Computed values

Calculations on LaCrSnO$_6$ (P$\bar{3}$1c) with r2SCAN+U yield a Curie point of 33 K, a magnetic ordering temperature in the mean-field approximation of 41 K, a θ$_{CW}$ of 41 K, an energy span of the magnon dispersion of 28 meV, a spin-wave stiffness of 111 meV Å² and an exchange constant A of 0.37 pJ/m.

With r²SCAN, we obtain for VCrNiIr (Pmmm) a Curie point of 611 K, a magnetic ordering temperature in the mean-field approximation of 879 K, a θ$_{CW}$ of -429 K and an energy span of the magnon dispersion of 518 meV.

With r²SCAN, we obtain for RhPt$_3$ (I4/mmm) a Curie point of 370 K, a magnetic ordering temperature in the mean-field approximation of 467 K, a θ$_{CW}$ of 410 K and an energy span of the magnon dispersion of 802 meV.

With r2SCAN+U+rVV10, we obtain for CaCr$_2$F$_{12}$ (P$\bar{1}$) a Curie point of 4.0 K, a magnetic ordering temperature in the mean-field approximation of 6.9 K, a θ$_{CW}$ of 6.9 K, an energy span of the magnon dispersion of 7.7 meV, a spin-wave stiffness of 7.4 meV Å² and an exchange constant A of 0.03 pJ/m.

Calculations on NaSr$_3$MoO$_6$ (C2/c) with r2SCAN+U yield a Curie point of 7.5 K, a magnetic ordering temperature in the mean-field approximation of 9.7 K, a θ$_{CW}$ of 9.7 K, an energy span of the magnon dispersion of 8.5 meV, a spin-wave stiffness of 30 meV Å² and an exchange constant A of 0.08 pJ/m.

Calculations on NaBaMoF$_6$ (P312) with r2SCAN+U yield a Curie point of 0.59 K, a magnetic ordering temperature in the mean-field approximation of 0.74 K, a θ$_{CW}$ of 0.74 K, an energy span of the magnon dispersion of 0.18 meV, a spin-wave stiffness of 0.80 meV Å² and an exchange constant A of 0.01 pJ/m.

With r²SCAN, we obtain for CuNi$_5$Se$_8$ (F$\bar{4}$3m) a Curie point of 249 K, a magnetic ordering temperature in the mean-field approximation of 298 K and an energy span of the magnon dispersion of 369 meV.

Calculations on RbSrVBr$_6$ (P$\bar{3}$1c) with r2SCAN+U+rVV10 yield a Curie point of 0.77 K, a magnetic ordering temperature in the mean-field approximation of 1.0 K, a θ$_{CW}$ of 1.0 K, an energy span of the magnon dispersion of 0.49 meV, a spin-wave stiffness of 2.3 meV Å² and an exchange constant A of 0.01 pJ/m.

With r²SCAN, we obtain for RhPdPt$_6$ (P4/mmm) a Curie point of 424 K, a magnetic ordering temperature in the mean-field approximation of 561 K, a θ$_{CW}$ of 489 K and an energy span of the magnon dispersion of 861 meV.

Calculations on SrMn$_5$Cl$_{12}$ (C2/m) with r2SCAN+U+rVV10 yield a Curie point of 14 K, a magnetic ordering temperature in the mean-field approximation of 24 K, a θ$_{CW}$ of 19 K and an energy span of the magnon dispersion of 4.0 meV.

Calculations on MoCrNi$_2$ (P4/mmm) with r²SCAN yield a Curie point of 1420 K, a magnetic ordering temperature in the mean-field approximation of 1670 K, a θ$_{CW}$ of 1670 K and an energy span of the magnon dispersion of 775 meV.

With r2SCAN+U+rVV10, we obtain for MgCr$_2$F$_{12}$ (P$\bar{1}$) a Curie point of 4.1 K, a magnetic ordering temperature in the mean-field approximation of 7.6 K, a θ$_{CW}$ of 7.6 K, an energy span of the magnon dispersion of 6.7 meV, a spin-wave stiffness of 7.5 meV Å² and an exchange constant A of 0.03 pJ/m.